Calculated properties

Formula; Space group; Theory; Remark; Result
α-MgCl2; R-3m; DFT-r2SCAN; -; cell volume (hexagonal axes, Z = 3) 209.8 Å³
SrP2O6; Cc; DFT-r2SCAN; -; "cell volume (Z = 4) 506.9 Å³; volume per atom 14.08 Å³"
Ca4LaAu5; P4/mmm; DFT-r2SCAN; -; "cell volume 241.8 Å³; number of atoms in the cell 10"
YAu3; Pmmn; DFT-r2SCAN; -; cell volume (Z = 2) 158.6 Å³
Li2SrBr4; P4122; HSEsol; -; "cell volume 789.6 Å³; number of atoms in the cell 28"
CuVO3; Im-3; MACE-MPA-0 (machine-learned potential); -; cell volume (Z = 8) 401.1 Å³
Cr2Pd3Pt3; Fmmm; DFT-HSE06; "not the ground state; doubtful"; "cell volume (Z = 4) 479.3 Å³; volume per atom 14.98 Å³"
ordered Rb2Se0.5Te0.5; R-3m; PET-MAD-S 1.6 (machine-learned potential); -; "cell volume (hexagonal axes) 849.9 Å³; number of atoms in the cell 18"
ZrAl2Si; I4/mmm; SevenNet-l3i5 (machine-learned potential); -; "cell volume 136.0 Å³; number of formula units Z 2"
Ga2SSeTe; Cm; SevenNet-l3i5 (machine-learned potential); -; "cell volume 278.9 Å³; number of atoms in the cell 10"
BaAu2P4; Fddd; DFT-r2SCAN; -; "cell volume 1305 Å³; number of atoms in the cell 56"
AgSbS2; R3m; DFT-PBEsol; -; cell volume (hexagonal axes, Z = 3) 274.1 Å³
Ru3Ge2; Pnma; DFT-r2SCAN; -; "cell volume 279.8 Å³; number of formula units Z 4"
HfTaV4; F-43m; DFT (LDA); -; cell volume (Z = 4) 352.6 Å³
MgGeN2; R-3m; r2SCAN+D3(BJ); -; "cell volume (hexagonal axes) 111.6 Å³; number of atoms in the cell 12"
O3-type NaFeO2; -; SevenNet-l3i5 (machine-learned potential); not the ground state; cell volume (hexagonal axes, Z = 3) 132.0 Å³
BaHfO2F2; R3m; SevenNet-0 (machine-learned potential); -; "cell volume (hexagonal axes) 267.4 Å³; number of formula units Z 3"
In2GaAs2Sb; P-3m1; PET-OMat-S (machine-learned potential); -; "cell volume 143.3 Å³; number of formula units Z 1"
TaV5C4; C2/m; DFT-r2SCAN; -; cell volume (20 atoms) 216.2 Å³
Al3N2P; P3m1; SevenNet-0 (machine-learned potential); -; "cell volume (12 atoms) 157.1 Å³; volume per atom 13.09 Å³"
SrMgAg2; R-3m; DFT-r2SCAN; -; cell volume (hexagonal axes, Z = 3) 314.8 Å³
In2GaAlP4; Pmm2; GFN1-xTB (tight binding); -; cell volume (8 atoms) 191.2 Å³
Hf4PtRh; P4/mmm; SOGGA; -; "cell volume (6 atoms) 109.7 Å³; volume per atom 18.28 Å³"
Na2CoHfO4; C2/m; DFT-PBE; -; cell volume (Z = 2) 187.4 Å³